Simulation summary

At the PET-OMAD-S (machine-learned potential) level, Y2HfB6 (R-3m) shows a transverse speed of sound in a polycrystal of 4.924 km/s and an elastic Debye temperature of 722.1 K.
According to PET-OMAD-S (machine-learned potential), tetragonal ordered Mg0.5Cd0.5Te (P-4m2) has a transverse speed of sound in a polycrystal of 1.519 km/s and an elastic Debye temperature of 157.6 K.
According to DFT (PBEsol), hexagonal diamond elemental silicon (+3% biaxial strain in the (10-10) plane) has a transverse speed of sound in a polycrystal of 5.091 km/s and an elastic Debye temperature of 606.9 K. As measured, unstrained Si (Fd-3m) has a transverse speed of sound of 5.35 km/s (298 K, isotropic average from elastic moduli). As measured, unstrained Si (diamond, Fd-3m) has a Debye temperature of 650 K (0 K).
According to PET-OMAD-S (machine-learned potential), Ca4Te3Se (Pm-3m) has a transverse speed of sound in a polycrystal of 2.461 km/s and an elastic Debye temperature of 261.5 K.
At the DFT (PBEsol) level, AlGaN2 (P-4m2) shows a transverse speed of sound in a polycrystal of 4.851 km/s and an elastic Debye temperature of 723.3 K.
According to PET-OMAD-S (machine-learned potential), cubic Pb3CdF8 (Pm-3m) has a transverse speed of sound in a polycrystal of 1.703 km/s and an elastic Debye temperature of 227.0 K.
According to DFT (PBEsol), Sr3CaF8 (Pm-3m) has a transverse speed of sound in a polycrystal of 2.941 km/s and an elastic Debye temperature of 393.8 K.
According to PET-OMAD-S (machine-learned potential), cubic InZr3N4 (Pm-3m) has a transverse speed of sound in a polycrystal of 3.889 km/s and an elastic Debye temperature of 562.1 K.
According to PET-OMAD-S (machine-learned potential), RuSiO4 (I41md) has a transverse speed of sound in a polycrystal of 4.845 km/s and an elastic Debye temperature of 770.0 K.
At the DFT (PBEsol) level, rhombohedral germanium carbide (GeC) (R-3m) (+2.4% biaxial strain in the (0001) plane) shows a transverse speed of sound in a polycrystal of 4.767 km/s and an elastic Debye temperature of 666.0 K.
According to DFT (PBEsol), tetragonal AlGa2PSb2 (I-4m2) has a transverse speed of sound in a polycrystal of 2.688 km/s and an elastic Debye temperature of 301.1 K.
At the DFT (PBEsol) level, trigonal Al2GaN3 (P3m1) (-3% biaxial strain in the (0001) plane) shows a transverse speed of sound in a polycrystal of 5.047 km/s and an elastic Debye temperature of 771.3 K.